Computed values

| Formula | Symmetry | Case | Method | Result |
|---|---|---|---|---|
| ordered PtSe₁.₅Te₀.₅ | P3m1 | at 0.5 GPa | r2SCAN+D3(BJ) | cell parameter a 3.820 Å; lattice constant c 10.15 Å; density 9.774 g cm⁻³; ⟨dNN⟩ 2.557 Å; d_min(Se–first shell) 2.532 Å; maximum distance from Se to its first-shell neighbors 2.559 Å |
| Ag₂TeI₆ | P3̄1m | - | HSE06+D3 | cell parameter a 7.435 Å; lattice constant c 7.059 Å; density 5.429 g cm⁻³; ⟨dNN⟩ 2.966 Å |